First-principles data

crystal	space group	method	result
La3NbO7	Cmcm	MACE-MPA-0 (machine-learned potential)	unit-cell volume (44 atoms) 670.0 Å³; volume per atom 15.23 Å³
Nb3Ru	Pm-3n	optB88-vdW	volume of the conventional unit cell 137.4 Å³; number of atoms in the cell 8; volume per atom 17.17 Å³
CdHfSb	P4/nmm	DFT-PBEsol	unit cell volume 136.4 Å³; number of formula units Z 2
NbSe3	P2_1/m	r2SCAN+rVV10	volume of the unit cell (24 atoms) 522.0 Å³